compound & space group & case & method & remark & result \\
\hline
monoclinic ordered Ta$_{0.25}$Nb$_{0.75}$VO$_{5}$ & Pm, monoclinic & conduction electrons & r2SCAN + SOC & - & Seebeck coefficient (1e+18 cm⁻³ doping, 600 K) -612 uV/K; Seebeck coefficient (1e+19 cm⁻³ doping, 600 K) -415 uV/K; Seebeck coefficient (1e+20 cm⁻³ doping, 600 K) -227 uV/K; Seebeck coefficient (1e+21 cm⁻³ doping, 600 K) -78 uV/K \\
cubic ZnTe & F-43m, cubic & conduction electrons & r2SCAN + SOC & - & Seebeck coefficient (1e+18 cm⁻³ doping, 600 K) -320 uV/K; Seebeck coefficient (1e+19 cm⁻³ doping, 600 K) -156 uV/K; Seebeck coefficient (1e+20 cm⁻³ doping, 600 K) -133 uV/K \\
orthorhombic ZnCaSrSbAs & Cmc2$_{1}$, orthorhombic & hole-type charge carriers & HSE06 + SOC & - & Seebeck coefficient (1e+18 cm⁻³ doping, 600 K) 449 uV/K; Seebeck coefficient (1e+19 cm⁻³ doping, 600 K) 263 uV/K; Seebeck coefficient (1e+20 cm⁻³ doping, 600 K) 122 uV/K \\
tetragonal Ti$_{3}$La$_{2}$Li$_{2}$O$_{10}$ & I4/mmm, tetragonal & hole-type charge carriers & r2SCAN + SOC & - & Seebeck coefficient (1e+18 cm⁻³ doping, 600 K) 832 uV/K; Seebeck coefficient (1e+19 cm⁻³ doping, 600 K) 634 uV/K; Seebeck coefficient (1e+20 cm⁻³ doping, 600 K) 436 uV/K; Seebeck coefficient (1e+21 cm⁻³ doping, 600 K) 238 uV/K \\
hexagonal CuScGe & P-62m, hexagonal & conduction electrons & r2SCAN + SOC & The undoped crystal's own electrons and holes change the coefficient by 10 μV/K or more up to 10²¹ per cm³ at 300 K, up to 10²¹ at 600 K and up to 10²¹ at 900 K, and the second set's often at heavier doping and lower temperature too. Those values hang on the overlap, and on giving electrons and holes the same relaxation time. r2SCAN can close a real gap. HSE06 gives these bands no gap & Seebeck coefficient (1e+18 cm⁻³ doping, 600 K) -15 uV/K; Seebeck coefficient (1e+19 cm⁻³ doping, 600 K) -15 uV/K; Seebeck coefficient (1e+20 cm⁻³ doping, 600 K) -15 uV/K; Seebeck coefficient (1e+21 cm⁻³ doping, 600 K) -13 uV/K \\
orthorhombic Nb$_{2}$LaRbO$_{7}$ & Imma, orthorhombic & conduction electrons & HSE06 + SOC & - & Seebeck coefficient (1e+18 cm⁻³ doping, 600 K) -604 uV/K; Seebeck coefficient (1e+19 cm⁻³ doping, 600 K) -406 uV/K; Seebeck coefficient (1e+20 cm⁻³ doping, 600 K) -209 uV/K; Seebeck coefficient (1e+21 cm⁻³ doping, 600 K) -43 uV/K \\
monoclinic HfCaGe$_{2}$O$_{7}$ & C2, monoclinic & conduction electrons & HSE06 + SOC & - & Seebeck coefficient (1e+18 cm⁻³ doping, 600 K) -482 uV/K; Seebeck coefficient (1e+19 cm⁻³ doping, 600 K) -287 uV/K; Seebeck coefficient (1e+20 cm⁻³ doping, 600 K) -116 uV/K \\
tetragonal B$_{2}$CS & I-42d, tetragonal & hole-type charge carriers & HSE06 + SOC & - & Seebeck coefficient (1e+18 cm⁻³ doping, 600 K) 567 uV/K; Seebeck coefficient (1e+19 cm⁻³ doping, 600 K) 370 uV/K; Seebeck coefficient (1e+20 cm⁻³ doping, 600 K) 186 uV/K; Seebeck coefficient (1e+21 cm⁻³ doping, 600 K) 70 uV/K \\
Sr4As2O & I4/mmm & electrons & HSE06 + SOC & - & Seebeck coefficient (1e+18 cm⁻³ doping, 600 K) -444 uV/K; Seebeck coefficient (1e+19 cm⁻³ doping, 600 K) -251 uV/K; Seebeck coefficient (1e+20 cm⁻³ doping, 600 K) -95 uV/K \\
trigonal Al$_{2}$La$_{6}$SiS$_{14}$ & P3, trigonal & hole-type charge carriers & HSE06 + SOC & - & Seebeck coefficient (1e+18 cm⁻³ doping, 600 K) 609 uV/K; Seebeck coefficient (1e+19 cm⁻³ doping, 600 K) 412 uV/K; Seebeck coefficient (1e+20 cm⁻³ doping, 600 K) 225 uV/K; Seebeck coefficient (1e+21 cm⁻³ doping, 600 K) 74 uV/K \\
monoclinic Al$_{3}$AsTe$_{3}$ & Cm, monoclinic & conduction electrons & r2SCAN + SOC & The undoped crystal's own electrons and holes change the coefficient by 10 μV/K or more up to 10¹⁸ per cm³ at 900 K, and the second set's often at heavier doping and lower temperature too. Those values hang on the gap, and on giving electrons and holes the same relaxation time. r2SCAN usually makes a gap too narrow. HSE06 gives these bands a gap of 1.13 eV & Seebeck coefficient (1e+18 cm⁻³ doping, 600 K) -573 uV/K; Seebeck coefficient (1e+19 cm⁻³ doping, 600 K) -377 uV/K; Seebeck coefficient (1e+20 cm⁻³ doping, 600 K) -195 uV/K; Seebeck coefficient (1e+21 cm⁻³ doping, 600 K) -76 uV/K \\
rhombohedral ordered Ba$_{0.5}$Ca$_{0.5}$Te & R-3m, rhombohedral & hole-type charge carriers & r2SCAN + SOC & - & Seebeck coefficient (1e+18 cm⁻³ doping, 600 K) 549 uV/K; Seebeck coefficient (1e+19 cm⁻³ doping, 600 K) 354 uV/K; Seebeck coefficient (1e+20 cm⁻³ doping, 600 K) 177 uV/K; Seebeck coefficient (1e+21 cm⁻³ doping, 600 K) 60 uV/K \\
orthorhombic Cs$_{2}$S$_{3}$ & Cmc2$_{1}$, orthorhombic & conduction electrons & HSE06 + SOC & - & Seebeck coefficient (1e+18 cm⁻³ doping, 600 K) -570 uV/K; Seebeck coefficient (1e+19 cm⁻³ doping, 600 K) -373 uV/K; Seebeck coefficient (1e+20 cm⁻³ doping, 600 K) -186 uV/K; Seebeck coefficient (1e+21 cm⁻³ doping, 600 K) -53 uV/K \\
chalcopyrite SnMgP$_{2}$ & - & conduction electrons & HSE06 + SOC & - & Seebeck coefficient (1e+18 cm⁻³ doping, 600 K) -402 uV/K; Seebeck coefficient (1e+19 cm⁻³ doping, 600 K) -234 uV/K; Seebeck coefficient (1e+20 cm⁻³ doping, 600 K) -175 uV/K; Seebeck coefficient (1e+21 cm⁻³ doping, 600 K) -110 uV/K \\
tetragonal ordered Cd$_{0.2}$Zn$_{0.8}$O & I-4m2, tetragonal & hole-type charge carriers & HSE06 + SOC & - & Seebeck coefficient (1e+18 cm⁻³ doping, 600 K) 755 uV/K; Seebeck coefficient (1e+19 cm⁻³ doping, 600 K) 557 uV/K; Seebeck coefficient (1e+20 cm⁻³ doping, 600 K) 360 uV/K; Seebeck coefficient (1e+21 cm⁻³ doping, 600 K) 173 uV/K \\
rhombohedral InSbSe$_{2}$ & R-3m, rhombohedral & conduction electrons & HSE06 + SOC & - & Seebeck coefficient (1e+18 cm⁻³ doping, 600 K) 19 uV/K; Seebeck coefficient (1e+19 cm⁻³ doping, 600 K) 7 uV/K; Seebeck coefficient (1e+20 cm⁻³ doping, 600 K) -78 uV/K; Seebeck coefficient (1e+21 cm⁻³ doping, 600 K) -60 uV/K \\